We ran r2SCAN on MgZn3 (Pmmn) and found that its unscreened plasma energy of free electrons is 7.51 eV, its least unscreened plasma energy over polarisations is 7.02 eV, its lowest plasmon is 11.96 eV, its plasmonic quality −ε1/ε2 at 633 nm is 0.63, its sunlight absorbed by an opaque piece is 22 % and its daylight through a 10 nm film is 12 %.

When Y₆Cu₅Zn (Cmmm) is calculated with r2SCAN, the mean Bader basin volume (Y) is 16.9 Å³, the mean Bader basin volume (Cu) is 25.2 Å³ and the mean Bader basin volume (Zn) is 25.6 Å³.

When CaTi₂SnO₆ (Amm2) is calculated with r2SCAN, the elastic constant (C11) is 208 GPa, the elastic constant (C12) is 100 GPa, the elastic constant (C13) is 75.5 GPa, the elastic constant (C22) is 226 GPa, the elastic constant (C23) is 56.2 GPa and the elastic constant (C33) is 85.4 GPa.

When Ca₆AsP₂I₃ (C2/m) is calculated with r²SCAN+rVV10, the nearest neighbours (Ca–P) is 2.85 Å, the nearest neighbours (Ca–As) is 2.89 Å and the nearest neighbours (Ca–I) is 3.34 Å.